crystal, symmetry, functional, plasma frequency [eV], rms Fermi velocity [×10⁵ m/s], resistivity times mean free path [×10⁻¹⁶ Ω m²], lowest plasma frequency [eV], highest plasma frequency [eV], resistivity times mean free path along best axis [×10⁻¹⁶ Ω m²]
Ba8Ag3Au2, Cmmm, r2SCAN meta-GGA, 2.27, 2.90, 30.1, 2.21, 2.36, 28.4